Computed values

crystal & space group & theory & remark & magnetic moment [μB/formula unit] \\
\hline
hexagonal WMo$_2$C$_3$ & P$\bar{6}$2m, No. 189 & r²SCAN & - & 0.00 \\
L12 FePt3 & Pm-3m & revPBE & not the ground state & 4.40 \\
Y3Bi2Te3 & P4/nmm & r²SCAN+rVV10 & - & 0.00 \\
monoclinic CrAt$_2$ & C2/m, No. 12 & r²SCAN+rVV10 & - & 0.00 \\
orthorhombic Rb$_2$Pt$_3$S$_4$ & Fmmm, No. 69 & HSE & - & 0.00 \\
trigonal Pb$_2$La$_4$I$_3$ & P$\bar{3}$m1, No. 164 & r²SCAN+rVV10 & - & 0.00 \\
hexagonal Co$_3$Pd & P$\bar{6}$m2, No. 187 & WC & - & 5.52 \\
Hf2Fe2CoRhAl2 & P-4m2 & r²SCAN & - & 0.00 \\
monoclinic IrSbAs & P2$_1$/c, No. 14 & r²SCAN & - & 0.00 \\
K2Sc3Zr6O6N6 & Cm & r²SCAN & - & 0.00 \\
trigonal K$_2$HfTe$_2$Cl & P$\bar{3}$m1, No. 164 & r²SCAN+rVV10 & the magnetic order is undecided & 0.16 \\
CuFeCrO3 & P21/m & r²SCAN+U & the magnetic order is undecided & 1.5 \\
SrCoB3O7 & Cmme & PBE+U & - & 0.00 \\
Sr13Nb4O23 & C2 & r²SCAN & - & 0.00 \\
FeNb5O14 & C2/m & r²SCAN & - & 0.00 \\
Hf4Mn3Rh & P2/m & r²SCAN & - & 0.00 \\
tetragonal FeCo$_3$Ni$_3$ & I4mm, No. 107 & r²SCAN & - & 10.4 \\
O6 Pa1 Sc1 Sr2 & P2$_{1}$/c & GGA-PBE & - & 0.00 \\
monoclinic KCuFe$_2$Se$_4$ & P2/c, No. 13 & r²SCAN & - & 0.00 \\
rhombohedral InAsP$_6$ & R3m, No. 160 & r²SCAN+rVV10 & - & 0.00 \\
tetragonal VRuRhZn & P4/nmm, No. 129 & r²SCAN & - & 0.00 \\
L10 NiFe & P4/mmm & r²SCAN & - & 3.53 \\
HfTiCl6 & P-31m & rev-vdW-DF2 & doubtful: the k-mesh, or the interpolation on it, may be too coarse; another spin order may be lower & 0.57 \\
FeGe(OH)6 & P1 & r²SCAN+rVV10 & - & 2.00 \\
Cr8O21 & P-1 & r²SCAN+U & - & 0.00 \\
cubic MnS$_2$ & Pa$\bar{3}$, No. 205 & GGA-PBEsol & other calculations of this phase find no net moment & 1.00 \\
monoclinic MnPtSe$_4$ & P2/m, No. 10 & rev-vdW-DF2 & other calculations of this phase find no net moment & 2.69 \\
A15 Mo$_3$Sn & Pm$\bar{3}$n, No. 223 & GGA-PBEsol & - & 0.00 \\
tetragonal NaHfTa$_4$Bi & P4/nmm, No. 129 & r²SCAN+rVV10 & - & 0.00 \\
cubic Mn$_5$S$_8$ & F$\bar{4}$3m, No. 216 & r²SCAN+rVV10 & - & 9.00 \\
monoclinic Ba(SCN)$_2$ & C2/c, No. 15 & HSEsol & - & 0.00 \\
PdPtAg & P-3m1 & r²SCAN & - & 0.00 \\